DFT results

At the DD-r²SCANH level, rhombohedral Na₂CdMnCl₆ in #146 shows a calculated energy gap of 5.51 eV.
According to r²SCAN+U, monoclinic Cs₇Fe₂O₈ in #14 has an a-axis electron effective mass of 24 m_e.
According to r²SCAN, Sc2CoAgGa4 in Amm2 (remark: metallic, and in good metals electrons carry most of the heat) has a Pugh's ratio B/G of 1.93, a longitudinal sound velocity vL of 5.12 km s⁻¹, a shear sound velocity of 2.83 km s⁻¹, a Debye-averaged speed of sound of 3.16 km s⁻¹, a θD of 370 K and a theoretical minimum κL of 0.93 W/(m·K).
At the r²SCAN level, thenardite-type Cd₂SiO₄ shows a formation energy per atom of -2.07 eV per atom.
At the GAM level, PtAg4Sn in C2/m shows a mean atomic volume of 18.9 Å³/atom.
According to r²SCAN, the 197Au Mössbauer resonance in cubic CaMgAuZn in #216 has an Au quadrupole splitting of 0.00 mm/s.
At the r²SCAN level, monoclinic SrCuZn₁₁ in #12 shows an energy width ΔE of the hyperbolic window of 0.00 eV and an average interband contribution to Im(ε) in the 800–2500 nm range of 54.
According to r²SCAN, B2 MgTl in Pm-3m has an optical dielectric constant (real part, 633 nm) of -16 and an imaginary part of the relative permittivity at 633 nm of 2.5.
According to r²SCAN+rVV10, monoclinic FeVSe₄ in #8 has a bare plasma frequency ωpl of 1.37 eV, a root-mean-square Fermi velocity of 2.27 ×10⁵ m/s, an electrical resistivity times electron MFP of 66.4 ×10⁻¹⁶ Ω m², a minimum unscreened plasma frequency of 1.08 eV, a maximum plasma frequency of 1.73 eV and an electrical resistivity times electron mean free path (ρ·λ) for transport along the best axis of 42.9 ×10⁻¹⁶ Ω m².
At the r²SCAN+rVV10 level, CsAgTcCl6 in P-31c shows an EFG tensor eigenvalue Vzz for Tc of -0.121 ×10²¹ V/m², an EFG asymmetry parameter η at the Tc site of 0.05, an unsigned quadrupole coupling constant (QCC) of Tc of 0.378 MHz, a max. NQR freq. (Tc) of 0.063 MHz, an EFG tensor eigenvalue Vzz for Cl of 14.4 ×10²¹ V/m² and an EFG asymmetry parameter η at the Cl site of 0.33.
At the r²SCAN+D3(BJ) level, tetragonal YCuS₂ in #113 shows a formation energy per atom of -1.63 eV per atom.
According to r²SCAN, orthorhombic Pd₂Ag₃Au in #65 has a L* (CIELAB colour) of 79, a redness (a*) of 2, a b* coordinate in CIELAB colour space of 4 and a chroma C* of 4.